Calculated properties

Crystal; Space group; System; Theory; Remark; Volume [Å³ per atom]
CaNbN2; R-3m, no. 166; -; r²SCAN; -; 12.1
FeCrO2F2; Pmm2; -; r2SCAN+U+rVV10; -; 10.9
Co2CuPtTi2Si6; Pm, no. 6; -; GGA-PBEsol; doubtful: the cell's symmetry or starting geometry may have kept it from a lower structure; 14.6
GdZn2Al2; I4/mmm, no. 139; -; HSE; -; 18.8
Ti0.75V0.25Au4; I4/m, no. 87; randomly mixed alloy; r²SCAN; -; 17.0
Pb3STe2; C2/m, no. 12; -; r²SCAN; -; 31.9
Cs2WBr2F4; I4/mmm, no. 139; -; r2SCAN+U+rVV10; -; 24.7
Mg3HgTe4; P-43m; -; r²SCAN; -; 34.2
PdPt9In2; P4/mmm, no. 123; -; r²SCAN; -; 15.8
Cu2GaBS4; I-4, no. 82; +4.5% uniaxial strain parallel to [100]; r2SCAN+SOC; -; 16.5
ordered Ba0.25Sr0.5Ca0.25O; Cmmm, no. 65; -2.4% (001) biaxial strain; GGA-PBEsol; -; 16.4
LaTiNiAs2; I-4m2, no. 119; -; optB86b-vdW; -; 19.2